Calculated properties

We ran DFT-r2SCAN on RuIrCu (P4/nmm, no. 129) (remark: metallic, and in good metals electrons carry most of the heat) and found that its electronic heat conductivity λ_e at 300 K by the Wiedemann–Franz–Lorenz law is 46 W/(m·K), its ratio of bulk modulus to shear modulus is 1.84, its longitudinal acoustic velocity is 5.50 km s⁻¹, its transverse wave speed c_T is 3.09 km s⁻¹, its mean acoustic wave velocity is 3.44 km s⁻¹, its T_Debye is 433 K and its κ_ph,min is 1.2 W/(m·K).
We ran DFT-r2SCAN on Sc4IrZn3 (P4/mmm) (remark: metallic, and in good metals electrons carry most of the heat) and found that its electronic thermal conductivity at 300 K from the Wiedemann–Franz law (PBEsol) is 20 W/(m·K), its ratio of bulk modulus to shear modulus is 1.98, its longitudinal acoustic velocity is 5.05 km s⁻¹, its transverse wave speed c_T is 2.77 km s⁻¹, its mean acoustic wave velocity is 3.09 km s⁻¹, its T_Debye is 352 K and its κ_ph,min is 0.86 W/(m·K).